Simulation summary

compound & symmetry & experimental value & theory & result \\
\hline
potassium manganate(VII) & No. 62 & - & r2SCAN & bandgap pressure coefficient α$_P$ -41.7 meV/GPa; calculated ∂E$_g$/∂(ln V) 0.86 eV; calculated slope of the minimum direct gap vs. ln(V/V$_0$) 0.92 eV; modulus of hydrostatic compression 20.7 GPa \\
Co2P3O10 & C2/c & - & r²SCAN+U & bandgap pressure coefficient α$_P$ -30.1 meV/GPa; calculated ∂E$_g$/∂(ln V) 1.50 eV; calculated slope of the minimum direct gap vs. ln(V/V$_0$) 1.31 eV; d ln μ/d ln V of the magnetic moment μ 0.02; modulus of hydrostatic compression 49.7 GPa \\
FeRb$_2$I$_4$ & P2$_1$, No. 4 & - & r²SCAN+U+rVV10 & bandgap pressure coefficient α$_P$ -110 meV/GPa; calculated ∂E$_g$/∂(ln V) 1.12 eV; calculated slope of the minimum direct gap vs. ln(V/V$_0$) 0.98 eV; d ln μ/d ln V of the magnetic moment μ 0.01; modulus of hydrostatic compression 10.2 GPa \\
alpha-TiNI & Pmmn & - & r²SCAN+rVV10 & bandgap pressure coefficient α$_P$ -28.8 meV/GPa; calculated ∂E$_g$/∂(ln V) 0.94 eV; calculated slope of the minimum direct gap vs. ln(V/V$_0$) 0.94 eV; modulus of hydrostatic compression 32.6 GPa \\
Ca$_2$CN$_2$F$_2$ & P$\bar{3}$m1, No. 164 & - & r2SCAN & bandgap pressure coefficient α$_P$ 44.3 meV/GPa; calculated ∂E$_g$/∂(ln V) -3.53 eV; calculated slope of the minimum direct gap vs. ln(V/V$_0$) -3.53 eV; modulus of hydrostatic compression 79.7 GPa \\
AgGa(SO4)2 & C2/m & - & r2SCAN & bandgap pressure coefficient α$_P$ 64.7 meV/GPa; calculated ∂E$_g$/∂(ln V) -2.51 eV; modulus of hydrostatic compression 38.8 GPa \\
CuLaSrSbO$_6$ & Pc, No. 7 & - & r2SCAN & bandgap pressure coefficient α$_P$ -40.9 meV/GPa; calculated ∂E$_g$/∂(ln V) 4.77 eV; calculated slope of the minimum direct gap vs. ln(V/V$_0$) 4.13 eV; d ln μ/d ln V of the magnetic moment μ 0.22; modulus of hydrostatic compression 117 GPa \\
WMnCuO$_6$ & P4$_2$nm, No. 102 & - & r²SCAN+U & bandgap pressure coefficient α$_P$ -4.2 meV/GPa; calculated ∂E$_g$/∂(ln V) 0.85 eV; calculated slope of the minimum direct gap vs. ln(V/V$_0$) 0.75 eV; d ln μ/d ln V of the magnetic moment μ 0.64; modulus of hydrostatic compression 205 GPa \\
Na2SrVO(PO4)2 & Pnma & - & r²SCAN+U & bandgap pressure coefficient α$_P$ 2.9 meV/GPa; calculated ∂E$_g$/∂(ln V) -0.26 eV; calculated slope of the minimum direct gap vs. ln(V/V$_0$) -0.41 eV; d ln μ/d ln V of the magnetic moment μ 0.22; modulus of hydrostatic compression 87.9 GPa \\
Sc$_4$NiCaO$_8$ & R3m, No. 160 & - & r²SCAN+U & bandgap pressure coefficient α$_P$ -6.2 meV/GPa; calculated ∂E$_g$/∂(ln V) 0.95 eV; calculated slope of the minimum direct gap vs. ln(V/V$_0$) 0.84 eV; d ln μ/d ln V of the magnetic moment μ 0.01; modulus of hydrostatic compression 153 GPa \\
Ti$_3$K$_4$S$_{14}$ & C2/c, No. 15 & - & r2SCAN & bandgap pressure coefficient α$_P$ -62.1 meV/GPa; calculated ∂E$_g$/∂(ln V) 1.19 eV; calculated slope of the minimum direct gap vs. ln(V/V$_0$) 1.19 eV; modulus of hydrostatic compression 19.2 GPa \\
cobalt cyanamide (CoCN$_2$) & P6$_3$/mmc, No. 194 & - & r2SCAN & bandgap pressure coefficient α$_P$ -29.2 meV/GPa; calculated ∂E$_g$/∂(ln V) 3.17 eV; calculated slope of the minimum direct gap vs. ln(V/V$_0$) 3.28 eV; d ln μ/d ln V of the magnetic moment μ 0.20; modulus of hydrostatic compression 109 GPa \\
OsC6N4H8Cl4 & P-1 & - & r²SCAN+rVV10 & bandgap pressure coefficient α$_P$ -18.9 meV/GPa; calculated ∂E$_g$/∂(ln V) 0.29 eV; calculated slope of the minimum direct gap vs. ln(V/V$_0$) 0.09 eV; d ln μ/d ln V of the magnetic moment μ 0.13; modulus of hydrostatic compression 15.5 GPa \\
C8H16N2O2 & P21/c & - & r²SCAN+rVV10 & bandgap pressure coefficient α$_P$ 23.8 meV/GPa; calculated ∂E$_g$/∂(ln V) -0.28 eV; calculated slope of the minimum direct gap vs. ln(V/V$_0$) -0.25 eV; modulus of hydrostatic compression 11.9 GPa \\
KH$_3$PO$_3$F & P2$_1$/c, No. 14 & - & r2SCAN & bandgap pressure coefficient α$_P$ 244 meV/GPa; calculated ∂E$_g$/∂(ln V) -3.67 eV; calculated slope of the minimum direct gap vs. ln(V/V$_0$) -3.76 eV; modulus of hydrostatic compression 15.0 GPa \\
AlScCu$_2$O$_4$ & P$\bar{3}$m1, No. 164 & - & r2SCAN & bandgap pressure coefficient α$_P$ 16.1 meV/GPa; calculated ∂E$_g$/∂(ln V) -2.49 eV; calculated slope of the minimum direct gap vs. ln(V/V$_0$) 2.17 eV; modulus of hydrostatic compression 154 GPa \\
C11H9ClN2 & P-1 & - & r²SCAN+rVV10 & bandgap pressure coefficient α$_P$ -199 meV/GPa; calculated ∂E$_g$/∂(ln V) 2.32 eV; calculated slope of the minimum direct gap vs. ln(V/V$_0$) 1.18 eV; modulus of hydrostatic compression 11.6 GPa \\
ternary skutterudite Ge3Ir2S3 & R-3 & - & r2SCAN & bandgap pressure coefficient α$_P$ -11.4 meV/GPa; calculated ∂E$_g$/∂(ln V) 1.53 eV; modulus of hydrostatic compression 134 GPa \\
CuSbP$_2$O$_8$ & P2$_1$/m, No. 11 & - & r2SCAN & bandgap pressure coefficient α$_P$ 1.6 meV/GPa; calculated ∂E$_g$/∂(ln V) -0.06 eV; calculated slope of the minimum direct gap vs. ln(V/V$_0$) 0.24 eV; d ln μ/d ln V of the magnetic moment μ -0.42; modulus of hydrostatic compression 35.5 GPa \\
CeRb$_3$F$_6$ & Fm$\bar{3}$m, No. 225 & - & r²SCAN+U & bandgap pressure coefficient α$_P$ -7.0 meV/GPa; calculated ∂E$_g$/∂(ln V) 0.20 eV; calculated slope of the minimum direct gap vs. ln(V/V$_0$) 0.19 eV; d ln μ/d ln V of the magnetic moment μ 0.00; modulus of hydrostatic compression 29.4 GPa \\
Cr$_3$NaO$_8$ & C2/m, No. 12 & - & r²SCAN+U & bandgap pressure coefficient α$_P$ -0.7 meV/GPa; calculated ∂E$_g$/∂(ln V) 0.03 eV; calculated slope of the minimum direct gap vs. ln(V/V$_0$) 0.65 eV; d ln μ/d ln V of the magnetic moment μ 0.01; modulus of hydrostatic compression 36.9 GPa \\
MgRuO4 & P2/c & - & r2SCAN & bandgap pressure coefficient α$_P$ -6.1 meV/GPa; calculated ∂E$_g$/∂(ln V) 0.88 eV; calculated slope of the minimum direct gap vs. ln(V/V$_0$) 1.03 eV; d ln μ/d ln V of the magnetic moment μ 0.44; modulus of hydrostatic compression 144 GPa \\
titanium disulphide (TiS$_2$) & P6$_3$/mmc, No. 194 & TiS2 (P-3m1): bulk modulus 45.9 GPa & r²SCAN+rVV10 & bandgap pressure coefficient α$_P$ -92.9 meV/GPa; calculated ∂E$_g$/∂(ln V) 2.27 eV; calculated slope of the minimum direct gap vs. ln(V/V$_0$) 0.38 eV; modulus of hydrostatic compression 24.4 GPa \\
AgTeS$_2$O$_8$ & C2/m, No. 12 & - & r²SCAN+rVV10 & bandgap pressure coefficient α$_P$ 18.1 meV/GPa; calculated ∂E$_g$/∂(ln V) -0.53 eV; calculated slope of the minimum direct gap vs. ln(V/V$_0$) -0.31 eV; d ln μ/d ln V of the magnetic moment μ 0.16; modulus of hydrostatic compression 29.2 GPa \\
Bi$_3$O$_4$Cl & C2/c, No. 15 & - & r2SCAN & bandgap pressure coefficient α$_P$ -53.7 meV/GPa; calculated ∂E$_g$/∂(ln V) 2.12 eV; calculated slope of the minimum direct gap vs. ln(V/V$_0$) 1.76 eV; modulus of hydrostatic compression 39.4 GPa \\
Zn$_2$Sr$_2$Sb$_3$ & C2/m, No. 12 & - & r²SCAN+rVV10 & bandgap pressure coefficient α$_P$ 2.4 meV/GPa; calculated ∂E$_g$/∂(ln V) -0.10 eV; calculated slope of the minimum direct gap vs. ln(V/V$_0$) -0.36 eV; modulus of hydrostatic compression 44.3 GPa \\
VCoBiO$_5$ & P$\bar{1}$, No. 2 & - & r²SCAN+U & bandgap pressure coefficient α$_P$ -43.0 meV/GPa; calculated ∂E$_g$/∂(ln V) 2.53 eV; calculated slope of the minimum direct gap vs. ln(V/V$_0$) 2.57 eV; d ln μ/d ln V of the magnetic moment μ 0.01; modulus of hydrostatic compression 58.8 GPa \\
La2Ti2O5Se2 & C2/m & - & r2SCAN & bandgap pressure coefficient α$_P$ -73.3 meV/GPa; calculated ∂E$_g$/∂(ln V) 5.65 eV; calculated slope of the minimum direct gap vs. ln(V/V$_0$) 5.66 eV; modulus of hydrostatic compression 77.1 GPa \\
TiAg$_2$F$_8$ & P$\bar{3}$m1, No. 164 & - & r2SCAN & bandgap pressure coefficient α$_P$ -0.3 meV/GPa; calculated ∂E$_g$/∂(ln V) 0.02 eV; calculated slope of the minimum direct gap vs. ln(V/V$_0$) -0.13 eV; d ln μ/d ln V of the magnetic moment μ 0.38; modulus of hydrostatic compression 81.0 GPa \\
In$_3$AgAs$_2$S$_2$ & P$\bar{4}$m2, No. 115 & - & r²SCAN+rVV10 & bandgap pressure coefficient α$_P$ 45.5 meV/GPa; calculated ∂E$_g$/∂(ln V) -2.76 eV; calculated slope of the minimum direct gap vs. ln(V/V$_0$) -2.76 eV; modulus of hydrostatic compression 60.7 GPa \\
Yb$_2$LiCl$_5$ & C2/c, No. 15 & - & r2SCAN & bandgap pressure coefficient α$_P$ 119 meV/GPa; calculated ∂E$_g$/∂(ln V) -4.70 eV; calculated slope of the minimum direct gap vs. ln(V/V$_0$) -4.72 eV; modulus of hydrostatic compression 39.5 GPa \\
BaGeO3 & P-62m & - & r2SCAN & bandgap pressure coefficient α$_P$ 49.2 meV/GPa; calculated ∂E$_g$/∂(ln V) -2.54 eV; calculated slope of the minimum direct gap vs. ln(V/V$_0$) -2.54 eV; modulus of hydrostatic compression 51.5 GPa \\